Simulation summary

1. cubic PtAg3 intermetallic [No. 221]: PBEsol+SOC electron phonon coupling lambda 0.13, three lowest branches share of lambda 41 %, superconducting temperature 0.00 K, superconducting temperature anisotropic 0.00 K, Sommerfeld coefficient with phonon enhancement 4.1 mJ/(K² mol of formula units), states of both spins at Fermi level 0.38 per eV per atom
2. orthorhombic tungsten cobalt boride (W2CoB2) [No. 71]: PBEsol+SOC electron phonon coupling lambda 0.31, three lowest branches share of lambda 23 %, superconducting temperature 0.00 K, superconducting temperature anisotropic 0.10 K, Sommerfeld coefficient with phonon enhancement 8.0 mJ/(K² mol of formula units), states of both spins at Fermi level 0.52 per eV per atom
3. Fe3C [P6322]: PBEsol electron phonon coupling lambda (carriers by spin, minority) 0.78, transport electron phonon coupling (carriers by spin, minority) 0.79
4. tetragonal Mg3Pt2Au intermetallic [No. 123]: PBEsol+SOC electron phonon coupling lambda 0.20, three lowest branches share of lambda 53 %, superconducting temperature 0.00 K, superconducting temperature anisotropic 0.00 K, Sommerfeld coefficient with phonon enhancement 4.1 mJ/(K² mol of formula units), states of both spins at Fermi level 0.24 per eV per atom